With r2SCAN+rVV10, we obtain for BaAgCrTe3 (P21/m) a G-modulus of 19.9 GPa, a modulus of elasticity of 51.5 GPa, a Poisson's ratio of 0.29, a density ρ of 6.54 g/cc, a modulus of hydrostatic compression of 40.5 GPa and a Ranganathan–Ostoja-Starzewski anisotropy index of 1.9. With r2SCAN+rVV10, we obtain for La$_{2}$GaSb$_{4}$ (lanthanum gallium antimonide) (#115) a G-modulus of 30.9 GPa, a modulus of elasticity of 78.9 GPa, a Poisson's ratio of 0.28, a density ρ of 6.82 g/cc, a modulus of hydrostatic compression of 57.0 GPa and a Ranganathan–Ostoja-Starzewski anisotropy index of 0.91. Calculations on BaSnSi₂O₆ (Cmcm) with r2SCAN yield a G-modulus of 43.6 GPa, a modulus of elasticity of 111 GPa, a Poisson's ratio of 0.27, a density ρ of 4.48 g/cc, a modulus of hydrostatic compression of 76.5 GPa and a Ranganathan–Ostoja-Starzewski anisotropy index of 1.1. Calculations on W$_{3}$CrB$_{4}$ (tungsten chromium boride) (#38) with r2SCAN yield a G-modulus of 207 GPa and a modulus of elasticity of 512 GPa. Calculations on devitrite (Ca$_{3}$Na$_{2}$Si$_{6}$O$_{16}$) with r2SCAN yield a G-modulus of 39.6 GPa, a modulus of elasticity of 101 GPa, a Poisson's ratio of 0.27, a density ρ of 2.74 g/cc, a modulus of hydrostatic compression of 71.1 GPa and a Ranganathan–Ostoja-Starzewski anisotropy index of 0.73. With r2SCAN+rVV10, we obtain for ordered InTe$_{0.75}$Se$_{0.25}$ (#13) a G-modulus of 16.3 GPa, a modulus of elasticity of 44.2 GPa, a Poisson's ratio of 0.36, a density ρ of 6.73 g/cc, a modulus of hydrostatic compression of 51.9 GPa and a Ranganathan–Ostoja-Starzewski anisotropy index of 0.27. Calculations on Ba$_{2}$SrMoO$_{6}$ (barium strontium molybdenum oxide) (#12) with r2SCAN yield a G-modulus of 35.4 GPa, a modulus of elasticity of 96.2 GPa, a Poisson's ratio of 0.36, a density ρ of 5.84 g/cc, a modulus of hydrostatic compression of 112 GPa and a Ranganathan–Ostoja-Starzewski anisotropy index of 1.6. With r2SCAN+U, we obtain for Mg2NiO3 (C2/m) a G-modulus of 126 GPa, a modulus of elasticity of 307 GPa, a Poisson's ratio of 0.22, a density ρ of 4.66 g/cc, a modulus of hydrostatic compression of 181 GPa and a Ranganathan–Ostoja-Starzewski anisotropy index of 0.02.